Calculated properties

Q: What does PET-MAD-S 1.6+D3(BJ) (machine-learned potential) give for SrPdBr6 (space group #148)?
A: The unit cell volume (hexagonal axes) is 712.3 Å³, the number of atoms in the cell is 24 and the volume per atom is 29.68 Å³.

Task: estimate the PBEsol result for In2AlP2As (space group #119).
Answer: unit-cell volume 293.3 Å³ and number of formula units Z 2

Task: estimate the PET-MAD-S 1.6+D3(BJ) (machine-learned potential) result for Sr2H2ClBr (space group #99).
Answer: unit-cell volume 122.5 Å³ and number of formula units Z 1

Task: estimate the PBEsol result for Cu3AlIn2O6 (space group #12).
Answer: unit cell volume 296.2 Å³ and number of formula units Z 2